First-principles data

Cd2HgBe2Se5 (R3m) / PBEsol / unit cell volume (hexagonal axes, Z = 3): 704.3 Å³ / volume per atom: 23.48 Å³
Ba2BiInS5 (Cmc2_1) / r²SCAN / unit cell volume (36 atoms): 1007 Å³
BaIn2Sb2 (P6_3/mmc) / r²SCAN / unit cell volume (10 atoms): 359.8 Å³
CaRh3SiGe (P-6m2) / N12 / unit cell volume: 98.19 Å³ / number of formula units Z: 1
MnPd5 (P4/mmm) / MACE-MPA-0 (machine-learned potential) (remark: not the ground state) / unit cell volume (6 atoms): 92.44 Å³
Y2Pt2Ga3 (C2/m) / PBEsol / unit cell volume: 260.2 Å³ / number of atoms in the cell: 14
C12H16Cl2AuN4O2 (P-1) / r2SCAN+D3(BJ) / unit cell volume: 369.1 Å³ / number of atoms in the cell: 37
lithium nickelate (C2/m) / r2SCAN+U / unit cell volume (Z = 8): 267.5 Å³
barium copper sulfur fluoride (P4/nmm) / PBE / unit cell volume: 154.9 Å³ / number of atoms in the cell: 8
MoMg6 (Fm-3m) / EAM (force field) / unit cell volume: 668.9 Å³ / number of atoms in the cell: 28
TeSe2 (C2) / r2SCAN+D4 / unit cell volume: 176.8 Å³ / number of formula units Z: 2
La2Hf2O5S2 (I4/mmm) / r²SCAN / unit cell volume (Z = 2): 390.9 Å³
Be2(BO3)F (R-3c) / r²SCAN / unit cell volume (hexagonal axes): 425.5 Å³ / number of formula units Z: 6 / volume per atom: 10.13 Å³
zinc diiodide (R-3m) / r2SCAN+D3(BJ) / unit cell volume (hexagonal axes, 18 atoms): 576.0 Å³
Y2InC (P6_3/mmc) / r²SCAN / unit cell volume: 183.8 Å³ / number of atoms in the cell: 8
MgPt2In (I4/mmm) / HSE06 / unit cell volume (8 atoms): 131.7 Å³ / volume per atom: 16.46 Å³
La4GeV3O16 (C222) / r2SCAN+U / unit cell volume (Z = 2): 733.0 Å³
SnGe3Se4 (Pm) / PBEsol / unit cell volume (8 atoms): 184.0 Å³
Cs3Cu2HgCl9 (P-3m1) / r2SCAN+rVV10 / unit cell volume (Z = 1): 379.2 Å³
Ni2Pa3B2N3 (I4/mmm) / r²SCAN / unit cell volume: 247.4 Å³ / number of formula units Z: 2
K2CdCl2Br2 (I4/mmm) / PBEsol / unit cell volume (14 atoms): 432.0 Å³
alpha-lead difluoride (Pnma) / PBE / unit cell volume (12 atoms): 203.6 Å³
lanthanum aluminum germanide (I4_1md) / MACE-MPA-0 (machine-learned potential) / unit cell volume: 283.5 Å³ / number of formula units Z: 4
Co6Ga19 (C2/m) / r²SCAN / unit cell volume (100 atoms): 1443 Å³